Simulation summary

crystal, space group, functional, result
BaPtSb, P-6m2, r2SCAN+rVV10, unit cell volume 87.96 Å³; number of atoms in the cell 3; volume per atom 29.32 Å³
Ca2Ir2O5S, Cm, SevenNet-l3i5 (machine-learned potential), conventional cell volume 253.1 Å³; number of atoms in the cell 20
AlMgSbTe, Pmn21, HSEsol, volume of the unit cell 246.6 Å³; number of formula units Z 2; volume per atom 30.83 Å³
CdBePH, P3m1, HSE06 hybrid DFT, cell volume (Z = 1) 54.00 Å³
As4B2In3Sb, Cm, GGA-PBEsol, unit cell volume 449.9 Å³; number of formula units Z 2
Sn3GeSi8, Cm, GGA-PBEsol, unit cell volume (Z = 2) 562.4 Å³
HfV2, I4/mmm, DFT-LDA, unit cell volume 91.71 Å³; number of formula units Z 2
CHf2N2Ti, I4mm, GGA-PBEsol, unit cell volume 132.9 Å³; number of formula units Z 2
Ge3SSe3Sn, I4mm, MACE-MPA-0 (machine-learned potential), cell volume V (16 atoms) 377.6 Å³
YCd2SbO6, R3, GGA-PBEsol, unit-cell volume (hexagonal axes) 392.8 Å³; number of formula units Z 3; volume per atom 13.09 Å³
MgNi2Ta, P4/mmm, GGA-PBEsol, volume of the unit cell (4 atoms) 58.53 Å³; volume per atom 14.63 Å³
Ag3BaS3, P63/m, r2SCAN+rVV10, unit cell volume (Z = 2) 355.6 Å³